First-principles data

Within PET-OMAD-S (machine-learned potential), PdAl6Ge2 in P-62m is found to have a cell volume V of 150.1 Å³, a number of formula units Z of 1 and a volume per atom of 16.68 Å³.

Within r2SCAN, chromium(II) chloride in Cc is found to have a unit cell volume (12 atoms) of 279.2 Å³.

Within r²SCAN+SOC, Cl3 P3 Pb2 Ti2 in P-6m2 is found to have a conventional cell volume (10 atoms) of 210.3 Å³.

La3 O6 Y1 in R-3 was studied in SevenNet-0 (machine-learned potential), where its unit cell volume (hexagonal axes) equals 1062 Å³ and its number of atoms in the cell equals 60.

SrCu2O2 in I41/amd was studied in MACE-MPA-0 (machine-learned potential), where its cell volume (20 atoms) equals 301.5 Å³ and its volume per atom equals 15.08 Å³.

Within r²SCAN+D3(BJ), NbCl2I2 in Immm is found to have a unit-cell volume of 604.3 Å³ and a number of atoms in the cell of 20.

Ga2AsN in P-4m2 was studied in r2SCAN, where its unit-cell volume equals 65.97 Å³ and its number of atoms in the cell equals 4.

Within PBEsol, Cd1 Pb3 Rh2 in Fmmm is found to have a unit-cell volume (Z = 4) of 549.6 Å³ and a volume per atom of 22.90 Å³.

Tl2SiS3 in C2/m was studied in r2SCAN, where its volume of the conventional unit cell equals 651.4 Å³, its number of atoms in the cell equals 24 and its volume per atom equals 27.14 Å³.

Mg3 Sc1 in P63/mmc was studied in HSE06, where its volume of the conventional unit cell equals 183.7 Å³, its number of atoms in the cell equals 8 and its volume per atom equals 22.96 Å³.

Within r²SCAN+U, Fe1 H3 Mn7 O17 in P1 is found to have a volume of the unit cell (28 atoms) of 275.5 Å³ and a volume per atom of 9.840 Å³.

Within rVV10, Mo1 S5 Te1 V2 in P3m1 is found to have a unit-cell volume of 173.7 Å³ and a number of atoms in the cell of 9.

Al2 Cu3 in R-3m was studied in HSEsol, where its unit-cell volume (hexagonal axes, Z = 3) equals 197.2 Å³.

Magnéli phase W10O29 was studied in PET-OMATPES (a learned potential that was trained on r²SCAN), at its own relaxed structure and not DFT's, where its volume of the conventional unit cell equals 1087 Å³, its number of atoms in the cell equals 78 and its volume per atom equals 13.93 Å³.

S1 Se1 Zr1 in P213 was studied in SevenNet-l3i5 (machine-learned potential), where its cell volume V (12 atoms) equals 271.2 Å³ and its volume per atom equals 22.60 Å³.

Mo1 N5 W4 in P-6m2 was studied in PBEsol, where its cell volume equals 100.7 Å³, its number of formula units Z equals 1 and its volume per atom equals 10.07 Å³.